Task: estimate the r²SCAN result for Mg₅RhAg [P4/mmm].
Answer: volume of the conventional unit cell 137.5 Å³ and number of formula units Z 1

Task: estimate the r²SCAN+rVV10 result for strontium feldspar (SrAl₂Si₂O₈).
Answer: volume of the unit cell 1395 Å³, number of formula units Z 8 and volume per atom 13.41 Å³

Q: What does HSE give for Ca₆MnO₈ [Fm3̄m]?
A: The unit cell volume is 823.8 Å³, the number of formula units Z is 4 and the volume per atom is 13.73 Å³.

Task: estimate the HSE06+D3 result for InGaO2 [I4/mcm].
Answer: cell volume 232.5 Å³ and number of formula units Z 4

Q: What does r²SCAN give for aluminium tetraoxycarbide [Cmc2₁]?
A: The cell volume (36 atoms) is 446.4 Å³.

Q: What does r²SCAN give for NaIrS₂ [R3m]?
A: The volume of the unit cell (hexagonal axes) is 217.7 Å³, the number of atoms in the cell is 12 and the volume per atom is 18.14 Å³.

Q: What does PET-OMat-S (machine-learned potential) give for ZrTi2In5 [I4/mmm]?
A: The conventional cell volume is 336.7 Å³ and the number of atoms in the cell is 16.

Q: What does r²SCAN+rVV10 give for MgZnSb₄ [P2₁/c]?
A: The cell volume is 798.0 Å³, the number of formula units Z is 4 and the volume per atom is 33.25 Å³.